r²SCAN with HSE06 band edges predicts that a Co-on-Ca substitution (Co_{Ca}) in tetragonal CaO2Sr (space group I41/amd, No. 141) has an acceptor ionization energy (0/-) of 3.51 eV, a (0/-) CTL below the CBM of 1.50 eV, a (-/2-) CTL above the VBM of 4.96 eV and a (-/2-) CTL below the CBM of 0.05 eV.

HSE06 with spin–orbit coupling gives holes in orthorhombic GeN5NbY2 (space group Cmc21, No. 36) an absolute Seebeck coefficient S(T = 600 K) at doping level N = 1e+18 cm⁻³ of 582 μV K⁻¹, an absolute Seebeck coefficient S(T = 600 K) at doping level N = 1e+19 cm⁻³ of 386 μV K⁻¹, an absolute Seebeck coefficient S(T = 600 K) at doping level N = 1e+20 cm⁻³ of 204 μV K⁻¹ and an absolute Seebeck coefficient S(T = 600 K) at doping level N = 1e+21 cm⁻³ of 84 μV K⁻¹.